1. Hf2TiVO8 (space group Pmmm), neutral V-on-Hf antisite (site 2 of 2), 36-atom cell, from the pure elements: r²SCAN+D3(BJ)-ATM ΔE_f 3.75 eV
2. CrAsSiO (space group Pmma, no. 51): HSE06 (remark: doubtful: it includes the strain energy of another functional's geometry) formation energy -0.58 eV/atom